{"formula": "monoclinic Mn3Cd2O8", "sg": "C2/m", "case": "double counting: following, kelvin: 600", "xc": "PBEsol+DMFT at 600 K, paramagnetic", "gap of the paramagnet by DMFT [eV]": 2.0, "paramagnet's largest lasting local moment along one axis by DMFT [μB]": 3.0, "largest instantaneous local moment along one axis by DMFT [μB]": 3.16}